tetragonal Ba4AlSb4 (space group P4_2/nmc) by r²SCAN+rVV10 => real part ε1 of the complex permittivity for 633 nm light 8.0, imaginary part of the relative permittivity at 633 nm 5.0
orthorhombic ZrVP (space group Pnma) by r²SCAN => real part ε1 of the complex permittivity for 633 nm light 2.1, imaginary part of the relative permittivity at 633 nm 22
MoRu3 (space group Pmm2) by r²SCAN => real part ε1 of the complex permittivity for 633 nm light -0.17, imaginary part of the relative permittivity at 633 nm 43
orthorhombic Y3MgAgAu2Cd2 (space group Amm2) by r²SCAN => real part ε1 of the complex permittivity for 633 nm light -5.0, imaginary part of the relative permittivity at 633 nm 20
rhombohedral Ca2PdZn16 (space group R3m) by r²SCAN => real part ε1 of the complex permittivity for 633 nm light -14, imaginary part of the relative permittivity at 633 nm 20
Y2RhPt3Al4 (space group P-4m2) by r²SCAN => real part ε1 of the complex permittivity for 633 nm light -6.4, imaginary part of the relative permittivity at 633 nm 16
tetragonal PdCuGa2 (space group P4/mmm) by r²SCAN => real part ε1 of the complex permittivity for 633 nm light -15, imaginary part of the relative permittivity at 633 nm 20
ScNb4Mn5 (space group P4/mmm) by r²SCAN => real part ε1 of the complex permittivity for 633 nm light 3.6, imaginary part of the relative permittivity at 633 nm 30
orthorhombic Y2Ru3Ge5 (space group Ibam) by r²SCAN => real part ε1 of the complex permittivity for 633 nm light 10, imaginary part of the relative permittivity at 633 nm 15
tetragonal SrNi4In6 (space group I-42m) by r²SCAN => real part ε1 of the complex permittivity for 633 nm light 5.0, imaginary part of the relative permittivity at 633 nm 29
ZnGa2Sn (space group Cmcm) by r²SCAN => real part ε1 of the complex permittivity for 633 nm light -49, imaginary part of the relative permittivity at 633 nm 39
orthorhombic Li4La3Ge4 (space group Immm) by r²SCAN => real part ε1 of the complex permittivity for 633 nm light 8.7, imaginary part of the relative permittivity at 633 nm 15
cubic CoIrZnGe (space group F-43m) by r²SCAN => real part ε1 of the complex permittivity for 633 nm light -4.2, imaginary part of the relative permittivity at 633 nm 24
orthorhombic FeCoGe4 (space group Cmmm) by r²SCAN => real part ε1 of the complex permittivity for 633 nm light 21, imaginary part of the relative permittivity at 633 nm 11
monoclinic Ca2GaSnN (space group P2_1/m) by r²SCAN => real part ε1 of the complex permittivity for 633 nm light 9.5, imaginary part of the relative permittivity at 633 nm 9.8
tetragonal CrCo2Ni9 (space group P4/mmm) by r²SCAN => real part ε1 of the complex permittivity for 633 nm light -13, imaginary part of the relative permittivity at 633 nm 26